DFT results

Formula & Symmetry & Functional & p-type pinning level above the valence band edge [eV] & Depth of the n-type pinning level below E_C [eV] \\
\hline
Sr2ScSbO6 & P21/c, no. 14 & r2SCAN with HSE06 band edges & 0.89 & 1.68 \\
rhombohedral perovskite LaAlO3 & - & r2SCAN with HSE06 band edges & 0.91 & 0.11 \\